First-principles data

compound & space group & theory & reflectivity at 450 nm [%] & reflectivity at 550 nm [%] & reflectivity at 633 nm [%] & reflectivity at 650 nm [%] \\
\hline
monoclinic Sc$_{2}$Mo$_{2}$C$_{3}$ & C2/m, no. 12 & DFT-r2SCAN & 46 & 49 & 48 & 47 \\
hexagonal HoPdSn & P$\bar{6}$2m, no. 189 & DFT-r2SCAN & 43 & 47 & 56 & 58 \\
monoclinic ScPd$_{8}$In$_{2}$ & C2/m, no. 12 & DFT-r2SCAN & 55 & 55 & 58 & 58 \\
tetragonal InTe & I4/mcm, no. 140 & r²SCAN+rVV10 & 52 & 46 & 42 & 41 \\
tetragonal Ta$_{5}$GaP$_{2}$ & I4/mcm, no. 140 & DFT-r2SCAN & 49 & 55 & 55 & 55 \\
La5Cu2Ag5 & C2/m & DFT-r2SCAN & 43 & 55 & 67 & 68 \\
orthorhombic Zr$_{2}$NiC & Cmcm, no. 63 & DFT-r2SCAN & 49 & 52 & 50 & 50 \\
tetragonal BaRhIrB$_{2}$ & I$\bar{4}$m2, no. 119 & DFT-r2SCAN & 35 & 36 & 35 & 35 \\
orthorhombic ScNi$_{4}$Si & Cmmm, no. 65 & DFT-r2SCAN & 52 & 58 & 61 & 62 \\
orthorhombic Ta$_{4}$NbW$_{3}$ & Pmmm, no. 47 & DFT-r2SCAN & 49 & 48 & 53 & 55 \\
orthorhombic DyAlGe & Cmcm, no. 63 & DFT-r2SCAN & 53 & 51 & 54 & 54 \\
Y8AsP3S4 & R-3m & DFT-r2SCAN & 23 & 15 & 3 & 4 \\
monoclinic Rh$_{4}$Ir$_{3}$Cu & C2/m, no. 12 & DFT-r2SCAN & 76 & 79 & 80 & 80 \\
tetragonal Ni$_{4}$As & I4/m, no. 87 & DFT-r2SCAN & 48 & 55 & 59 & 60 \\
tetragonal Ni$_{5}$Ga$_{2}$Al & I4/mmm, no. 139 & DFT-r2SCAN & 43 & 57 & 62 & 62 \\
orthorhombic Sr$_{3}$Pd$_{2}$As$_{3}$ & Cmcm, no. 63 & r²SCAN+rVV10 & 39 & 43 & 38 & 37 \\
Mg8Ni & I4/mmm & DFT-r2SCAN & 82 & 82 & 81 & 81 \\
Ag2CuSnS4 & I-4 & DFT-r2SCAN & 18 & 21 & 17 & 16 \\
orthorhombic K$_{2}$CaInSb$_{2}$ & Ibam, no. 72 & r²SCAN+rVV10 & 36 & 31 & 34 & 33 \\
CaY2SnC & P4/mmm & DFT-r2SCAN & 41 & 40 & 42 & 42 \\
CaCu2ZnAl & Imm2 & DFT-r2SCAN & 65 & 79 & 77 & 77 \\
orthorhombic La$_{2}$Ni$_{2}$In & Cmmm, no. 65 & DFT-r2SCAN & 51 & 58 & 58 & 58 \\
rhombohedral Sc$_{3}$Cu$_{8}$Zn & R3m, no. 160 & DFT-r2SCAN & 51 & 59 & 58 & 58 \\
tetragonal LaCu$_{4}$Au$_{8}$ & I4/mmm, no. 139 & DFT-r2SCAN & 50 & 59 & 68 & 70 \\